Task: estimate the r²SCAN shifted to the HSE06 gap + SOC result for Pb2As3O6Cl [Pnma].
Answer: energy at which direct absorption first reaches 1 per micrometre 4.30 eV, calculated excess of the optical onset over the energy gap 0.05 eV, energy at which direct absorption first reaches 10 per micrometre 4.72 eV, α_dir(589 nm) 0.00 per μm and limiting efficiency of a 0.5-micrometre-thick solar cell based on the direct absorption spectrum 0.0 %

Q: What does PBEsol give for a neutral vacant indium site (site 2 of 3) in CsIn5S8 [C2/m] (cell size N_atoms = 28) (remark: doubtful)?
A: The M_tot per cell is 0.333 μB and the largest local magnetic moment (spin contribution) is 0.117 μB.

Q: What does r2SCAN give for ZrAu4In [Cmmm]?
A: The reflectivity (450 nm) is 52 %, the reflectivity (550 nm) is 56 %, the reflectivity (633 nm) is 53 % and the reflectivity (650 nm) is 53 %.

Q: What does r2SCAN give for CaCu2O3(110) surface [Pmmn] (half a plane of O termination above Cu, O and Ca)?
A: The outward displacement of the outermost O atoms relative to the slab centre is -0.01 angstrom.